## Al6Ge5 [R-3c]
r2SCAN results
Al rms vibrational amplitude per axis at 0 K: 5.8 pm
Al rms vibrational amplitude per axis at 300 K: 10.8 pm
Ge rms vibrational amplitude per axis at 0 K: 4.4 pm
Ge rms vibrational amplitude per axis at 300 K: 9.8 pm